First-principles data

formula	symmetry	functional	result
FeMoO4	Cmmm	r2SCAN+U	unit cell volume (Z = 2) 130.2 Å³
CsK2Rb2F5	C2/m	PET-MAD-S 1.6+D3(BJ) (machine-learned potential)	cell volume V 427.8 Å³; number of formula units Z 2; volume per atom 21.39 Å³
Sc2ZnHfO6	R3	LDA+U	volume of the unit cell (hexagonal axes, 30 atoms) 336.0 Å³
AgHg	Pmma	r2SCAN	volume of the unit cell 78.40 Å³; number of formula units Z 2; volume per atom 19.60 Å³
Mg2SnGeO6	R3	rigid-ion Morse (force field)	unit cell volume (hexagonal axes) 311.8 Å³; number of formula units Z 3
ZrSiS	P4/nmm	r2SCAN+rVV10	unit-cell volume 101.8 Å³; number of atoms in the cell 6
Ti2CuAu2	C2/m	r2SCAN	unit cell volume (20 atoms) 317.8 Å³
Fe3Cr3W8N16	P-3m1	r2SCAN	unit-cell volume 300.9 Å³; number of formula units Z 1
InGaNAs	R3m	PET-MAD-S 1.6 (machine-learned potential)	conventional cell volume (hexagonal axes) 228.2 Å³; number of formula units Z 3; volume per atom 19.02 Å³
NiAsSe	P213	PBE	volume of the unit cell 203.2 Å³; number of atoms in the cell 12; volume per atom 16.93 Å³
TlNbGe2	P63mc	PBE	cell volume 175.7 Å³; number of formula units Z 2; volume per atom 21.96 Å³
CsHgAs3O6	R3	MACE-MPA-0 (machine-learned potential)	unit cell volume (hexagonal axes, Z = 3) 710.1 Å³